Simulation summary

[r²SCAN] Pd12PtAg3 in P4/mmm: volume = 15.3 Å³/atom
[r²SCAN] GaAs, oxygen–magnesium defect pair (O_As–Mg_Ga) (remark: the host may rearrange around O_As(-1)): binding energy (positive if they attract) (Mg_Ga(-1) + O_As(-1) → Mg_Ga–O_As(-2)) = 0.81 eV
[LDA] CsIBr₂ in P6₃/mmc, #194 (remark: without LO-TO splitting): highest zone-center phonon frequency = 214 cm-1
[HSE06 + SOC] ThSe₂ in Pnma, #62: undoped conductivity over relaxation time (a, 600 K) = 0.00014 ×10¹⁸ per Ω m s, undoped conductivity over relaxation time (a, 900 K) = 0.0085 ×10¹⁸ per Ω m s, undoped conductivity over relaxation time (b, 600 K) = 0.00014 ×10¹⁸ per Ω m s, undoped conductivity over relaxation time (b, 900 K) = 0.0078 ×10¹⁸ per Ω m s, undoped conductivity over relaxation time (c, 600 K) = 0.00018 ×10¹⁸ per Ω m s, undoped conductivity over relaxation time (c, 900 K) = 0.0096 ×10¹⁸ per Ω m s